compound  space group  method  result
SrYNi10  Pmmm  r2SCAN meta-GGA  energy above hull 21 meV/atom; cohesive energy 4.51 eV/atom; states at Fermi level 0.76 per eV per atom; unenhanced Sommerfeld coefficient 21.6 mJ/(mol K²); density 7.72 g/cm³
Sc4Pd2AuIn  R-3m  r2SCAN meta-GGA  energy above hull 37 meV/atom; cohesive energy 4.55 eV/atom; states at Fermi level 0.64 per eV per atom; unenhanced Sommerfeld coefficient 12.16 mJ/(mol K²); density 7.54 g/cm³; formation energy with spin-orbit coupling -0.799 eV/atom
Ba2Ni2US5  C2/m  r2SCAN meta-GGA  energy above hull 11 meV/atom; cohesive energy 5.02 eV/atom; states at Fermi level 0.24 per eV per atom; unenhanced Sommerfeld coefficient 5.6 mJ/(mol K²); density 5.79 g/cm³; formation energy with spin-orbit coupling -1.660 eV/atom
La5PdIn2  Pbam  r2SCAN meta-GGA  energy above hull 31 meV/atom; cohesive energy 4.12 eV/atom; states at Fermi level 0.94 per eV per atom; unenhanced Sommerfeld coefficient 17.76 mJ/(mol K²); density 6.69 g/cm³
MgAu2Zn2Ga2  C2/m  r2SCAN meta-GGA  energy above hull 66 meV/atom; cohesive energy 2.68 eV/atom; states at Fermi level 0.22 per eV per atom; unenhanced Sommerfeld coefficient 3.57 mJ/(mol K²); density 9.48 g/cm³; formation energy with spin-orbit coupling -0.249 eV/atom
Ca4Ga3Ge  Pmm2  r2SCAN meta-GGA  energy above hull 22 meV/atom; cohesive energy 3.20 eV/atom; states at Fermi level 0.50 per eV per atom; unenhanced Sommerfeld coefficient 9.36 mJ/(mol K²); density 3.55 g/cm³
La6RhZn  I4/mmm  r2SCAN meta-GGA  energy above hull 76 meV/atom; cohesive energy 4.06 eV/atom; states at Fermi level 0.91 per eV per atom; unenhanced Sommerfeld coefficient 17.20 mJ/(mol K²); density 6.65 g/cm³
Rh3ZnGa2  P4/mmm  r2SCAN meta-GGA  energy above hull 16 meV/atom; cohesive energy 4.61 eV/atom; states at Fermi level 0.22 per eV per atom; unenhanced Sommerfeld coefficient 3.06 mJ/(mol K²); density 10.6 g/cm³
Ag2CuBr6  P21/c  r2SCAN+U+rVV10  energy above hull 19 meV/atom; states at Fermi level 0.06 per eV per atom; unenhanced Sommerfeld coefficient 1.35 mJ/(mol K²); density 5.27 g/cm³
Sr3Cu8Zn3  Immm  r2SCAN meta-GGA  energy above hull 52 meV/atom; cohesive energy 3.01 eV/atom; states at Fermi level 0.39 per eV per atom; unenhanced Sommerfeld coefficient 12.9 mJ/(mol K²); density 6.13 g/cm³
LaRhPd2Al4  R-3m  r2SCAN meta-GGA  energy above hull 89 meV/atom; cohesive energy 4.85 eV/atom; states at Fermi level 0.42 per eV per atom; unenhanced Sommerfeld coefficient 7.84 mJ/(mol K²); density 6.48 g/cm³
La3Pt2Ga4  C2/m  r2SCAN meta-GGA  energy above hull 73 meV/atom; cohesive energy 4.78 eV/atom; states at Fermi level 0.66 per eV per atom; unenhanced Sommerfeld coefficient 13.95 mJ/(mol K²); density 8.71 g/cm³; formation energy with spin-orbit coupling -0.943 eV/atom
Pu2N2Te  I4/mmm  r2SCAN meta-GGA  energy above hull 0.0 meV/atom; cohesive energy 5.22 eV/atom; states at Fermi level 0.36 per eV per atom; unenhanced Sommerfeld coefficient 4.30 mJ/(mol K²); density 11 g/cm³; formation energy with spin-orbit coupling -1.594 eV/atom
Ca2Rh3Si  P63/mmc  r2SCAN meta-GGA  energy above hull 68 meV/atom; cohesive energy 4.86 eV/atom; states at Fermi level 0.66 per eV per atom; unenhanced Sommerfeld coefficient 9.36 mJ/(mol K²); density 6.75 g/cm³
Mg16Al12F  Cm  r2SCAN meta-GGA  energy above hull 86 meV/atom; cohesive energy 2.59 eV/atom; states at Fermi level 0.31 per eV per atom; unenhanced Sommerfeld coefficient 21.2 mJ/(mol K²); density 2.12 g/cm³
Sr3Au8Sn3  Pnnm  r2SCAN meta-GGA  energy above hull 0.0 meV/atom; cohesive energy 3.64 eV/atom; states at Fermi level 0.30 per eV per atom; unenhanced Sommerfeld coefficient 9.9 mJ/(mol K²); density 11.16 g/cm³; formation energy with spin-orbit coupling -0.597 eV/atom
Hf2TiRh3  P-3m1  r2SCAN meta-GGA  energy above hull 92 meV/atom; cohesive energy 6.45 eV/atom; states at Fermi level 1.09 per eV per atom; unenhanced Sommerfeld coefficient 15.42 mJ/(mol K²); density 12.01 g/cm³; formation energy with spin-orbit coupling -0.830 eV/atom
Ba2RhAuGa  P4/nmm  r2SCAN meta-GGA  energy above hull 26 meV/atom; cohesive energy 3.84 eV/atom; states at Fermi level 0.45 per eV per atom; unenhanced Sommerfeld coefficient 5.30 mJ/(mol K²); density 6.84 g/cm³; formation energy with spin-orbit coupling -0.676 eV/atom
Mg2Au4ZnSn  R-3m  r2SCAN meta-GGA  energy above hull 61 meV/atom; cohesive energy 3.09 eV/atom; states at Fermi level 0.25 per eV per atom; unenhanced Sommerfeld coefficient 4.64 mJ/(mol K²); density 11.79 g/cm³; formation energy with spin-orbit coupling -0.355 eV/atom
ZrFeGa  Imma  r2SCAN meta-GGA  energy above hull 68 meV/atom; cohesive energy 4.81 eV/atom; states at Fermi level 0.59 per eV per atom; unenhanced Sommerfeld coefficient 4.14 mJ/(mol K²); density 7.56 g/cm³
Bi3NiMn2O9  C2/c  r2SCAN+U  energy above hull 68 meV/atom; states at Fermi level 0.07 per eV per atom; unenhanced Sommerfeld coefficient 2.6 mJ/(mol K²); density 8.86 g/cm³; formation energy with spin-orbit coupling -1.425 eV/atom
TiNb2Sb  Ama2  r2SCAN meta-GGA  energy above hull 14 meV/atom; cohesive energy 5.40 eV/atom; states at Fermi level 1.17 per eV per atom; unenhanced Sommerfeld coefficient 11.00 mJ/(mol K²); density 8.13 g/cm³; formation energy with spin-orbit coupling -0.375 eV/atom
U2ZrS5  Pnma  r2SCAN meta-GGA  energy above hull 0.0 meV/atom; cohesive energy 5.84 eV/atom; states at Fermi level 0.09 per eV per atom; unenhanced Sommerfeld coefficient 1.60 mJ/(mol K²); density 7.13 g/cm³; formation energy with spin-orbit coupling -1.890 eV/atom
Ni4Sn3Sb  Pmm2  r2SCAN meta-GGA  energy above hull 0.0 meV/atom; cohesive energy 4.10 eV/atom; states at Fermi level 0.45 per eV per atom; unenhanced Sommerfeld coefficient 8.56 mJ/(mol K²); density 8.71 g/cm³; formation energy with spin-orbit coupling -0.232 eV/atom
LaMg11In  C2/m  r2SCAN meta-GGA  energy above hull 10 meV/atom; cohesive energy 2.05 eV/atom; states at Fermi level 0.37 per eV per atom; unenhanced Sommerfeld coefficient 11.3 mJ/(mol K²); density 2.78 g/cm³
MoFe14Ge  Cmmm  r2SCAN meta-GGA  energy above hull 59 meV/atom; cohesive energy 4.65 eV/atom; states at Fermi level 0.62 per eV per atom; unenhanced Sommerfeld coefficient 23.2 mJ/(mol K²); density 8.18 g/cm³
K4AgPu3Se8  R-3m  r2SCAN+rVV10  energy above hull 45 meV/atom; cohesive energy 3.98 eV/atom; states at Fermi level 0.67 per eV per atom; unenhanced Sommerfeld coefficient 25.1 mJ/(mol K²); density 5.87 g/cm³; formation energy with spin-orbit coupling -1.511 eV/atom
ZrFe2SiP  I4mm  r2SCAN meta-GGA  energy above hull 79 meV/atom; cohesive energy 5.30 eV/atom; states at Fermi level 0.49 per eV per atom; unenhanced Sommerfeld coefficient 5.75 mJ/(mol K²); density 6.62 g/cm³
Mg5VRh6  Cmmm  r2SCAN meta-GGA  energy above hull 0.0 meV/atom; cohesive energy 4.36 eV/atom; states at Fermi level 0.47 per eV per atom; unenhanced Sommerfeld coefficient 13.3 mJ/(mol K²); density 7.56 g/cm³
RhIrZnAl  F-43m  r2SCAN meta-GGA  energy above hull 4 meV/atom; cohesive energy 5.18 eV/atom; states at Fermi level 0.24 per eV per atom; unenhanced Sommerfeld coefficient 2.24 mJ/(mol K²); density 12.07 g/cm³; formation energy with spin-orbit coupling -0.756 eV/atom
Ca3Ir4In7  C2/m  r2SCAN meta-GGA  energy above hull 77 meV/atom; cohesive energy 4.12 eV/atom; states at Fermi level 0.45 per eV per atom; unenhanced Sommerfeld coefficient 14.7 mJ/(mol K²); density 9.10 g/cm³; formation energy with spin-orbit coupling -0.426 eV/atom
Y2Pt2Si3  Cmcm  r2SCAN meta-GGA  energy above hull 77 meV/atom; cohesive energy 5.88 eV/atom; states at Fermi level 0.35 per eV per atom; unenhanced Sommerfeld coefficient 5.74 mJ/(mol K²); density 8.62 g/cm³; formation energy with spin-orbit coupling -1.071 eV/atom